DFT results

* glassy Si₄₃N₃₁H₂₆ (density 1.986 g/cm³): r2SCAN+rVV10 (remark: a learned potential made the glass) system pressure -2.1 GPa
* Nb₂NiRuSn₂ in I4̄2d, #122: PET-OMat-S (machine-learned potential) (remark: without LO-TO splitting) ω_max(Γ) 235 cm^-1
* Mg(BC4N4)2·6H2O in P-1: r2SCAN+rVV10 2p orbital population per B atom (occupied states) 2.3, normalized first moment of the occupied B 2p projected density of states about the VBM -5.36 eV, 2p orbital population per C atom (occupied states) 2.5, normalized first moment of the occupied C 2p projected density of states about the VBM -2.69 eV, 2p orbital population per O atom (occupied states) 5.1, normalized first moment of the occupied O 2p projected density of states about the VBM -2.74 eV
* MgSr₈Zn₂ in C2/m, #12: DFT-r2SCAN volume 43.4 Å^3/atom
* Y12Ni6Pb in Im-3, (110) surface: DFT-r2SCAN surface energy 1.14 J m-2
* IrPdCuGa in F-43m, (110) surface, 8.4 Å film: optB88-vdW E_vac − EF 5.21 eV
* C₂N₂TaTi₃ in R3̄m, #166: DFT-r2SCAN partial DOS of Ti 3d states at EF per eV and Ti atom 0.63, partial DOS of Ta 5d states at EF per eV and Ta atom 0.37, partial DOS of C 2p states at EF per eV and C atom 0.12, partial DOS of N 2p states at EF per eV and N atom 0.11
* amorphous Sn47In44W9 oxide: r2SCAN+rVV10 (remark: a learned potential made the glass) κ_min (Cahill-Pohl, 300 K) 0.88 W/(m K), high-T Cahill-Watson-Pohl minimum thermal conductivity 0.97 W/(m K), vL 4.74 km s⁻¹, transverse sound speed cT 2.48 km s⁻¹
* AsBaNb in P4/nmm, #129: r2SCAN+rVV10 5p orbital population per Ba atom (occupied states) 6.0, DOS-weighted average of E − EF over occupied Ba 5p states -14.20 eV, 4d orbital population per Nb atom (occupied states) 4.4, DOS-weighted average of E − EF over occupied Nb 4d states -2.07 eV, 4s orbital population per As atom (occupied states) 1.6, DOS-weighted average of E − EF over occupied As 4s states -11.11 eV
* Ga₃Mg₃Pd₂Pt in P6̄2m, #189: DFT-r2SCAN real part of the relative permittivity at 633 nm -24, ε″(633 nm) 18
* Ag2HgSnTe2S2 in Fmm2: r2SCAN+rVV10 CIE 1976 lightness 61, a* coordinate in CIELAB color space 1, b* (CIELAB color) 3, C* value in CIELAB color space 3
* LaRh₆Sb₄ in P6̄m2, #187: DFT-r2SCAN partial DOS of La 5d states at EF per eV and La atom 0.47, partial DOS of La 4f states at EF per eV and La atom 0.047, partial DOS of Rh 4d states at EF per eV and Rh atom 0.62, partial DOS of Sb 5s states at EF per eV and Sb atom 0.019, partial DOS of Sb 5p states at EF per eV and Sb atom 0.29
* lanthanum dititanate (La₂Ti₂O₇) in C2/m, #12, conduction electrons: HSE06 + spin-orbit coupling thermopower at 600 K for a doping level of 1e+18 cm⁻³ -766 μV/K, thermopower at 600 K for a doping level of 1e+19 cm⁻³ -568 μV/K, thermopower at 600 K for a doping level of 1e+20 cm⁻³ -370 μV/K, thermopower at 600 K for a doping level of 1e+21 cm⁻³ -177 μV/K
* Mg2Pd5GaSi2 in P4/mbm: DFT-r2SCAN worst-axis ρ0λ 24.7 ×10⁻¹⁶ Ω m²
* AlAs₂Ga₅P₄ in P3m1, #156, -2% uniaxial strain parallel to [112̄0]: PET-OMat-S (machine-learned potential) lowest Γ-point phonon frequency excluding acoustic modes (imaginary reported as negative) 38.82 cm^-1
* LiN₂W in P6₃/mmc, #194: DFT-r2SCAN bulk modulus B0 180 GPa
* AuFeO₄ in I4₁md, #109: r2SCAN+U (remark: without LO-TO splitting) ω_max(Γ) 686 cm^-1
* CaNi₄Si₂ in P4₂/mnm, #136: DFT-r2SCAN volume-normalised absorption cross-section of a small spherical particle in water over 400–700 nm 21 μm²/μm³, volume-normalised absorption cross-section of a small spherical particle in water over 700–1350 nm 4.3 μm²/μm³
* VPd in Pmma, +1.5% uniaxial strain along [100]: MEAM (force field) lowest Γ-point phonon frequency excluding acoustic modes (imaginary reported as negative) 106.7 cm^-1
* Sb₂ScSe₆Tl₃ in C2/m, #12: r2SCAN+rVV10 energy above the ground-state hull 1 meV atom⁻¹, cohesive energy 3.50 eV per atom, ρ 6.94 g/cm3, heat of formation with spin-orbit effects included -0.706 eV per atom
* Li4Nb3V3Sb2O16 in Cm: DFT-HSE06 highest V on-site moment magnitude within atom-centered spheres 2.01 μ_B, highest Nb on-site moment magnitude within atom-centered spheres 0.14 μ_B
* B₄CrZr in Cmmm, #65: DFT-r2SCAN stiffness coefficient c11 612 GPa, stiffness coefficient c12 72.4 GPa, stiffness coefficient c13 104 GPa, stiffness coefficient c22 592 GPa, stiffness coefficient c23 112 GPa, stiffness coefficient c33 455 GPa
* Y on an AlP(001) substrate: r2SCAN with HSE06 band edges (remark: this method failed a lab check: a barrier's change between two contacts on one III–V crystal; this method failed a lab check: a barrier's change between two nitrides or other such compounds on Si or Ge) Schottky barrier height for electrons 0.0900 eV, Schottky barrier height for holes 2.17 eV
* Ca122 (CaFe₂As₂) in I4/mmm, #139: DFT-r2SCAN largest on-site spin moment (sphere-integrated) 2.80 μ_B; vs experiment: ordered moment = 0.8 μB (for Fe)